Simulation summary

With r²SCAN, we obtain for Sr4Mg3Zn2 in C2/m a real part of the dielectric function at 633 nm of -11 and an imaginary relative permittivity (2nk) at 633 nm of 9.2.
Calculations on Sc6Ni7Zn16 in Fm-3m with r²SCAN yield an average Bader charge of Sc of 1.48 e, an average Bader charge of Ni of -0.68 e and an average Bader charge of Zn of -0.26 e.
With r²SCAN, we obtain for LaMg2Ru in Pnma a La 5d partial density of states at the Fermi level per eV per La atom of 0.51, a La 4f partial density of states at the Fermi level per eV per La atom of 0.062 and a Ru 4d partial density of states at the Fermi level per eV per Ru atom of 0.42.
With r2SCAN+U, we obtain for MnInGaO4 in Imma (temperature: 600 K) a cubic anharmonicity of the forces at classical thermal amplitudes as a percentage of the harmonic term of 26, a % of heat-carrying phonon scattering from 4ph processes of 9 and a percentage contribution of tunneling to thermal conductivity of 6.
With r2SCAN+rVV10, we obtain for Mg3In2S6 in R3 (at 600 K) a median phonon MFP for thermal transport of 29 nm, a median heat-carrier speed of 2.2 km s⁻¹ and a τ_median of heat-conducting phonons of 15 ps.
With r2SCAN+rVV10, we obtain for P-3m1 Sb2Te(0001) on P63/mmc WS2(0001) a minimum interfacial distance of 3.54 angstrom and an interfacial dipole of -0.18 eV.
With r²SCAN, we obtain for MgAu3In in Cm an intensity reflection coefficient at 450 nm of 73 %, an intensity reflection coefficient at 550 nm of 76 %, an intensity reflection coefficient at 633 nm of 77 % and an intensity reflection coefficient at 650 nm of 76 %.
Calculations on the Li_i–Va_Si complex in alpha-quartz SiO2 with HSE06 (remark: the host may rearrange around v_Si–Li_i(-1)) yield a binding energy of the complex (E_F = E_v + E_g/2, positive = bound) of 3.21 eV.
Calculations on Bi2ZnS4 in C2/m with r²SCAN yield a K_0 of 31 GPa.
Calculations on HfSnS2Se2 in C2/m with vdW-DF3-opt2 yield a cell volume per atom of 24.3 Å³ per atom.
Calculations on Lu4Hf3O12 in P-1 with r²SCAN yield an average total dielectric constant (electronic + ionic) of 18.5, an average polar optical phonon (POP) energy of 69 meV and a ⟨ħω_ph⟩ of 41 meV.
Calculations on Hf4Ru5In in P4/mmm with r²SCAN yield an occupation n_5d per Hf atom of 2.8, a centre of gravity of the occupied Hf 5d states with respect to the Fermi energy of -2.75 eV, an occupation n_4d per Ru atom of 7.4, a centre of gravity of the occupied Ru 4d states with respect to the Fermi energy of -2.38 eV, an occupation n_5s per In atom of 1.0 and a centre of gravity of the occupied In 5s states with respect to the Fermi energy of -6.45 eV.
With r²SCAN, we obtain for Sc2WRu3 in P-3m1 an unscreened Drude plasma energy of 3.95 eV, a smallest principal value of unscreened ħω_p of 3.87 eV, a lowest bulk plasmon energy of 10.66 eV, an α_s (opaque sample) of 43 %, a daylight transmission at 10 nm thickness of 13 % and a hyperbolic bandwidth of 0.00 eV.
Calculations on Y2IrO6(1 0 -2) surface in P21/c with r²SCAN yield a γ_surf of 0.75 J/m^2.
With r²SCAN, we obtain for Zr8Sn(1 1 0) surface in I4/mmm (20.4 Å thin film) an average DOS within approximately ±0.2 eV of the Fermi level of 1.355 states/eV per atom.
Calculations on CaAg2Te2 in P-3m1 with r²SCAN yield a cell volume per atom of 27.6 Å³ per atom.
Calculations on SrCuPF in P4/nmm with MS-PBEl yield a heat of formation of -1.74 eV per atom.
Calculations on BaCoSe2O8 in R-3 (parallel (FM) spin order) with LDA+U yield a cell volume per atom of 12.8 Å³ per atom.
Calculations on MgZr2Pt9 in P4/mmm with r²SCAN yield a density of states at the Fermi energy including spin-orbit interaction of 0.57 per eV per atom and a SOC-corrected cohesive energy of 5.88 eV per atom.
With r²SCAN, we obtain for Na5Eu4Si4O16F in I-4 a maximum phonon frequency of 1025 cm^-1, a highest LO phonon frequency at Γ of 1025 cm^-1, an arithmetic mean of the phonon frequencies of 371 cm^-1, a Debye characteristic temperature from the first moment of the phonon spectrum of 712 K, a maximum phonon gap of 285 cm^-1 and a ZPVE of 69.0 meV/atom.
Calculations on electrons in wurtzite GaAs in P63mc with r2SCAN+SOC yield a S (600 K, doping 1e+18 cm⁻³) of -338 uV/K, a S (600 K, doping 1e+19 cm⁻³) of -199 uV/K and a S (600 K, doping 1e+20 cm⁻³) of -131 uV/K.
Calculations on A15 W (uniaxial strain ε = +1% along [110]) with EAM (force field) yield a softest optical mode frequency at q = 0 (negative if unstable) of 88.67 cm^-1.
Calculations on MnCr2Se4(1 1 0) surface in C2/m (Se-terminated, with Cr beneath, from the bulk band edges) with HSE06 yield a surface electron affinity of 4.58 eV.
Calculations on Ga migration by the vacancy mechanism in Al2O3 (θ-phase, on Al's site, paired with a vacancy of Al, charge -3) with HSE06 (remark: r2SCAN's value in the smaller cell, where this and the later corrections are taken, differs from the larger cell's by 0.20 eV; this method missed its lab check) yield an E_m along [0 1 0] of 2.67 eV.
With r2SCAN+rVV10, we obtain for LaRh2SbAs(1 0 0) surface in P4/nmm (8.8 Å thin film) a work function of 4.06 eV.
Calculations on Cd4GeS6 in Cc with r²SCAN yield a computed direct band gap of 1.86 eV. Measurements on it find a band gap of 2.49 eV (single crystal, direct, photocurrent quantum yield spectra).
With r²SCAN, we obtain for Ni2AlSi3 in Pn-3m a D_calc of 4.78 g/cm^3, a formation energy with respect to competing phases of 10 meV/atom, a cohesive energy of 4.95 eV per atom and a density of states at the Fermi energy of 0.19 per eV per atom.
Calculations on CsHSeO4 in P21/c with r²SCAN yield a strongest infrared line wavenumber of 2806 cm^-1, an intensity of the strongest IR band of 2329 km/mol, a combined IR intensity of all vibrational modes of 5464 km/mol and a highest infrared-active longitudinal optical mode frequency of 2923 cm^-1.
With r2SCAN+U, we obtain for MgMnO3 in R-3 a specific isochoric heat capacity c_v at T = 298 K of 0.688 J g⁻¹ K⁻¹.
With PBEsol, we obtain for Zr4TiC4 in I4/m an average DOS within approximately ±0.2 eV of the Fermi level of 0.297 states/eV per atom.
With DD-r2SCANH, we obtain for MgZnSSe in Pm (+1.6% biaxial strain parallel to (001), zero out-of-plane strain) a computed bandgap of 3.62 eV.
Calculations on Mg4Zn4S5Se3 in R3m with HSE06 yield a computed bandgap of 2.92 eV.